With r²SCAN+rVV10, we obtain for the Pt-ended PtCoO2(0001)/TiAl(101) interface an interfacial distance of 2.00 Å.

Calculations on BaSrCa2O2Se2 (P3m1) with DFT (LDA) yield a calculated minimum direct band gap of 2.608 eV.

With r²SCAN+rVV10, we obtain for Rb3CeU2S6 (C2/m) a Rb 4p orbital occupancy per atom of 6.0, a barycentre of the filled part of the Rb 4p band referenced to the valence band edge Ev of -12.38 eV, a Ce 5d orbital occupancy per atom of 1.7, a Ce 4f orbital occupancy per atom of 1.2, a barycentre of the filled part of the Ce 4f band referenced to the valence band edge Ev of -0.50 eV and a U 6d orbital occupancy per atom of 2.0.

Calculations on CdCN2 (I-42d) (+1.5% biaxial strain in the (100) plane) with DFT (r2SCAN) yield an E_strain of 1.364 meV per atom and a direction-averaged in-plane stress σip (positive for tension) of 0.905 GPa.

Calculations on Ca5AuZn4 (P4/mmm, No. 123) with hybrid DFT (HSE06) yield a DOS near EF (about ±0.4 eV) of 0.554 states/eV per atom.

With r²SCAN+rVV10 shifted to the HSE06 gap, we obtain for PbHgNpBr6 (P-31c, No. 163) a long-wavelength index of refraction of 2.21, an ε∞ of 4.87, a refractive index n (λ = 589 nm) of 2.04, a birefringence in the long-wavelength limit of 0.027, a birefringence at a wavelength of 589 nm of 0.119 and a direct absorption onset at α = 1 μm⁻¹ of 1.19 eV.

Calculations on a (010) slab of CuInS2 (copper indium sulfide) (Pna21, No. 33) (terminated by S over CuIn, from the bulk band edges) with DFT (r2SCAN) yield a surface ionization potential (IP) of 5.2 eV. Experiment gives CuInS2 (I-42d) a surface ionisation energy of 5.05 eV.

With hybrid DFT (HSE06), we obtain for the NbIr(100) surface (Pmma, No. 51) (t_film = 20.5 Å) a calculated band gap Eg of 0.0 eV. Experimentally, bulk NbIr (phase not stated) has a band gap of 0 eV (a metal, no gap).

With r²SCAN + SOC, we obtain for electrons in NaAlGe (P4/nmm) (remark: The undoped crystal's own electrons and holes change the coefficient by 10 μV/K or more up to 10²⁰ per cm³ at 300 K, up to 10²⁰ at 600 K and up to 10²⁰ at 900 K, and the second set's often at heavier doping and lower temperature too. Those values, of which some even have their sign reversed, hang on the overlap, and on giving electrons and holes the same relaxation time. r2SCAN can close a real gap. HSE06 gives these bands no gap) a largest ratio of power factor to scattering time at 300 K of 6.6 ×10¹⁰ W/(m K² s), a largest ratio of power factor to scattering time at 600 K of 24 ×10¹⁰ W/(m K² s) and a largest ratio of power factor to scattering time at 900 K of 45 ×10¹⁰ W/(m K² s).

Calculations on La2Pd2Ga (C2/m, No. 12) with DFT (r2SCAN) yield a plasma frequency of 2.84 eV, a root mean square (RMS) electron velocity on the Fermi surface of 3.00 ×10⁵ m/s, a ρλ of 20.2 ×10⁻¹⁶ Ω m², a minimum plasma frequency of 2.17 eV, a largest principal plasma frequency of 3.44 eV and a ρ0λ along the best axis of 14.1 ×10⁻¹⁶ Ω m².

Calculations on the eta-Ti3N2(01-12) surface (terminated by Ti over N, Ti and N) with DFT (r2SCAN) yield a tensile surface stress τ averaged over in-plane directions of 1.3 N/m.

With HSE06+BSE, we obtain for ordered Si0.5Ge0.5O2 (Cc, No. 9) an Eb (lowest direct exciton) of 1.371 eV and a RI at 589 nm (incl. excitons) of 1.618.

With DFT (r2SCAN), we obtain for GaNbO2 (P21/m) an average volume per atom of 13 Å³ per atom.

Calculations on cinnabar-type mercury selenide (under +3.6% shear between [11-20] and [1-100]) with GW (G0W0 from HSE06) yield a calculated minimum direct band gap of 1.750 eV and a 50th-percentile optical transition energy of 4.540 eV. As measured, unstrained HgSe (F-43m) has a band gap of 0.0 eV (zero-gap material).

With DFT (r2SCAN), we obtain for Cs3AuSi4 (Pmmn, No. 59) (for T = 300 K) a cubic force at classical thermal amplitudes (% of harmonic) of 22, a percentage contribution of four-phonon processes to the scattering of heat-carrying phonons of 17 and a coherence contribution to lattice thermal conductivity in percent of 12.

With DFT (PBEsol), we obtain for Hf4ZnGa (P4/mcc, No. 124) a c33 of 149.9 GPa, a c44 of 55.65 GPa, a VRH Poisson's ratio of 0.327, a polycrystalline longitudinal sound velocity of 3.859 km/s, a transverse acoustic velocity vT in polycrystalline form of 1.957 km/s and an elastic Debye temperature θD of 244.9 K.

Calculations on La6Si2Te3Se (C2/m, No. 12) with hybrid DFT (HSE06) yield a calculated electronic band gap Eg with SOC included of 0.00 eV.

With r²SCAN+rVV10, we obtain for SrPbIn2I6 (R3, No. 146) a hull distance of 68 meV per atom, a crystal binding energy relative to isolated atoms of 2.85 eV atom⁻¹, a theoretical density of 4.69 g/cm^3 and an E_form (SOC) of -0.904 eV atom⁻¹.

Calculations on Al-site Cr (Cr_Al) in chalcopyrite silver aluminum sulfide (I-42d, No. 122) with DD-RSH-CAM yield a (0/1+) CTL above the VBM of 0.36 eV, a (0/1+) CTL below the CBM of 3.49 eV, a (1-/0) CTL above the VBM of 1.62 eV and a (1-/0) CTL below the CBM of 2.23 eV.

With hybrid DFT (HSE06), we obtain for Bi3Te2Se (P-3m1, No. 164) a calculated electronic band gap Eg with SOC included of 0.00 eV.

Calculations on Sr2ZnIn8 (P4/mmm) with DFT (r2SCAN) yield a ΔEf of -0.3 eV atom⁻¹.

Calculations on NaInSi2O6 (C2/c) with DFT (r2SCAN) yield an electron Fröhlich coupling constant of 2.11, a binding energy of the electron polaron of 146 meV, a polaron mass for electrons of 0.66 m_0, a hole–LO-phonon Fröhlich coupling αh of 5.71 and a mean energy of the longitudinal polar phonons of 67 meV.

Calculations on AsTeSe4 (C2/m, No. 12) with r²SCAN+rVV10 yield a mean atoms-in-molecules (AIM) basin volume for As of 16.6 Å³, a mean atoms-in-molecules (AIM) basin volume for Te of 21.2 Å³ and a mean atoms-in-molecules (AIM) basin volume for Se of 28.1 Å³.

Calculations on La3NbSb5 (P63/mcm, No. 193) with r²SCAN+rVV10 yield a ħω_p (intraband, unscreened) of 2.78 eV, a smallest principal Drude plasma energy ħω_p of 2.02 eV, a lowest plasmon energy of 14.81 eV, a solar-weighted absorptance of an optically thick sample of 48 %, a fraction of daylight transmitted by a 10-nm-thick film of 27 % and a width of the hyperbolic frequency range of 0.00 eV.